DFT results

With r2SCAN, we obtain for CHfZr [C2/m, #12] an average Bader volume of Hf of 19.5 Å3, an average Bader volume of Zr of 17.0 Å3 and an average Bader volume of C of 14.4 Å3.